- Na₂YAsO₄ (P2/m): OFR2 unit cell volume 102.2 Å³, number of atoms in the cell 8
- Ca₂BC₂N₂(CN) (R3m): r2SCAN+rVV10 unit cell volume (hexagonal axes, Z = 3) 442.0 Å³, volume per atom 16.37 Å³
- Sn₃TaSe₆Te₂ (P2/m): r2SCAN+rVV10 unit cell volume 327.8 Å³, number of atoms in the cell 12, volume per atom 27.31 Å³
- La₂IrO₅ (I4/m): r²SCAN unit cell volume (Z = 4) 479.7 Å³